Simulation summary

* Ga1 Y1 Zn11 in C2/m: r2SCAN meta-GGA volume-specific absorption cross-section σ_abs/V of a small sphere in H₂O (400–700 nm) 7.3 μm²/μm³, volume-specific absorption cross-section σ_abs/V of a small sphere in H₂O (700–1350 nm) 3.2 μm²/μm³
* Ca2 Cu2 Sn3 in C2/m: r2SCAN meta-GGA volume-specific absorption cross-section σ_abs/V of a small sphere in H₂O (400–700 nm) 17 μm²/μm³, volume-specific absorption cross-section σ_abs/V of a small sphere in H₂O (700–1350 nm) 5.4 μm²/μm³
* Au1 C2 In1 V4 in P-6m2: r2SCAN meta-GGA volume-specific absorption cross-section σ_abs/V of a small sphere in H₂O (400–700 nm) 14 μm²/μm³, volume-specific absorption cross-section σ_abs/V of a small sphere in H₂O (700–1350 nm) 4.2 μm²/μm³
* Bi2 Rh1 in C2/m: r²SCAN+rVV10 volume-specific absorption cross-section σ_abs/V of a small sphere in H₂O (400–700 nm) 13 μm²/μm³, volume-specific absorption cross-section σ_abs/V of a small sphere in H₂O (700–1350 nm) 4.8 μm²/μm³